Simulation summary

With r²SCAN, we obtain for Ta2NbRh3 (space group P4/mmm, #123) an interband ε2 (0.5 eV) of 46, an interband ε2 (0.75 eV) of 27, an interband ε2 (1 eV) of 19, an interband ε2 (1.25 eV) of 18, an interband ε2 (1.5 eV) of 17 and an interband ε2 (2 eV) of 32. With r²SCAN, we obtain for BaAg6Ga2 (space group P4/mmm) an interband ε2 (0.5 eV) of 64, an interband ε2 (0.75 eV) of 55, an interband ε2 (1 eV) of 35, an interband ε2 (1.25 eV) of 29, an interband ε2 (1.5 eV) of 21 and an interband ε2 (2 eV) of 16. Calculations on Hf2GeAs (space group R-3m, #166) with r²SCAN yield an interband ε2 (3 eV) of 16 and an interband ε2 (5 eV) of 14. With r²SCAN, we obtain for Sc3Zr2N4 (space group C2/m, #12) an interband ε2 (0.5 eV) of 42, an interband ε2 (0.75 eV) of 31, an interband ε2 (1 eV) of 25, an interband ε2 (1.25 eV) of 19, an interband ε2 (1.5 eV) of 15 and an interband ε2 (2 eV) of 12. Calculations on Sr2Pt3ZnGa4 (space group P-4m2, #115) with r²SCAN yield an interband ε2 (0.5 eV) of 84, an interband ε2 (0.75 eV) of 53, an interband ε2 (1 eV) of 34, an interband ε2 (1.25 eV) of 24, an interband ε2 (1.5 eV) of 20 and an interband ε2 (2 eV) of 14. With r²SCAN, we obtain for Au2NiAl (space group P4/mmm, #123) an interband ε2 (3 eV) of 14 and an interband ε2 (5 eV) of 6.8. Calculations on Y2Se5 (space group Cmcm, #63) with r²SCAN+rVV10 yield an interband ε2 (3 eV) of 3.0 and an interband ε2 (5 eV) of 10. Calculations on RuRhSn4 (space group I4/mcm, #140) with r²SCAN yield an interband ε2 (3 eV) of 15 and an interband ε2 (5 eV) of 15. Calculations on BaFe2P2 (space group I4/mmm, #139) with r²SCAN yield an interband ε2 (0.5 eV) of 13, an interband ε2 (0.75 eV) of 8.5, an interband ε2 (1 eV) of 8.2, an interband ε2 (1.25 eV) of 15, an interband ε2 (1.5 eV) of 17 and an interband ε2 (2 eV) of 18. With r²SCAN, we obtain for In14GaBi (space group P4/mmm) an interband ε2 (0.5 eV) of 222, an interband ε2 (0.75 eV) of 80, an interband ε2 (1 eV) of 45, an interband ε2 (1.25 eV) of 38, an interband ε2 (1.5 eV) of 30 and an interband ε2 (2 eV) of 19. Calculations on ordered SrZn2In1.5Ga0.5 (space group P-4m2, #115) with r²SCAN yield an interband ε2 (3 eV) of 16 and an interband ε2 (5 eV) of 4.0. Calculations on Y2Pd4ZnAl3 (space group P-4m2) with r²SCAN yield an interband ε2 (0.5 eV) of 110, an interband ε2 (0.75 eV) of 41, an interband ε2 (1 eV) of 23, an interband ε2 (1.25 eV) of 17, an interband ε2 (1.5 eV) of 14 and an interband ε2 (2 eV) of 7.7.